| Compound | Symmetry | Theory | Mean hole mass [mₑ] |
|---|---|---|---|
| NbTe4I | No. 2 | r2SCAN+D4, averaged at 300 K | 0.79 |
| Ge4As3P5 | No. 8 | r2SCAN+rVV10, averaged at 300 K | 0.93 |